{"formula": "rhombohedral Zr₃Mo₃GeC₅", "sg": "No. 160", "xc": "linear response in r²SCAN", "electron-phonon coupling λ in r2SCAN": 2.45}